[rev-vdW-DF2] Tl4O3 in P21/m, free-standing 2D crystal, 2-layer slab: cleavage energy = 0.31 J/m²
[DFT (PBEsol)] HfTaCN in P4/mmm (remark: without LO-TO splitting): top optical phonon = 609 cm⁻¹
[DFT (PBE)] K3TaSe4 in P-43m: density = 1.94 g/cm³, cohesive energy = 3.76 eV/atom
[DFT (r2SCAN)] antifluorite Li2Te in Fm-3m: density = 3.40 g/cm³, energy above competing phases = -254 meV/atom, cohesive energy = 3.00 eV/atom [measured: density 3.39 g/cm³ (fluorite, X-ray), cohesive energy 2.97 eV per atom (heats of formation)]